First-principles data

trigonal titanium tantalum sulfide (TiTa<sub>2</sub>S<sub>6</sub>) in No. 162 by DFT-PBE => unit-cell volume (Z = 1) 202.5 Å³, volume per atom 22.50 Å³
Cs4Cu2PBi in Amm2 by DFT-r2SCAN => cell volume V (16 atoms) 601.3 Å³
monoclinic calcium lanthanum copper oxide (Ca<sub>2</sub>LaCu<sub>4</sub>O<sub>8</sub>) in No. 13 by DFT-r2SCAN => unit-cell volume 381.0 Å³, number of atoms in the cell 30
trigonal magnesium chromium arsenide (Mg<sub>5</sub>CrAs<sub>4</sub>) in No. 164 by r2SCAN+rVV10 => unit cell volume (70 atoms) 1416 Å³
trigonal In<sub>6</sub>PSb<sub>5</sub> in No. 156 by PET-MAD-S 1.6 (machine-learned potential) => volume of the conventional unit cell (12 atoms) 400.2 Å³
monoclinic Cs<sub>3</sub>(HSeO<sub>4</sub>)(SeO<sub>4</sub>) in No. 11 by DFT-r2SCAN => cell volume 546.6 Å³, number of atoms in the cell 28
Dy4Se7 in P-4m2 by DFT-r2SCAN => volume of the unit cell 263.0 Å³, number of formula units Z 1
triclinic Cs<sub>8</sub>Sm<sub>7</sub>YGe<sub>8</sub>Se<sub>32</sub> in No. 1 by HSEsol => unit cell volume 1728 Å³, number of formula units Z 1, volume per atom 30.85 Å³
BaRh3IrAl4 in P4/nmm by r2SCAN+rVV10 => cell volume 306.0 Å³, number of atoms in the cell 18
Sc3InN4 in Cmmm by DFT-PBEsol => cell volume 185.4 Å³, number of formula units Z 2, volume per atom 11.59 Å³
cubic TiMoBe<sub>4</sub> intermetallic in No. 216 by DFT-r2SCAN => cell volume V 255.1 Å³, number of formula units Z 4
orthorhombic lutetium cobalt carbide (LuCoC<sub>2</sub>) in No. 38 by OFR2 => volume of the conventional unit cell 89.68 Å³, number of formula units Z 2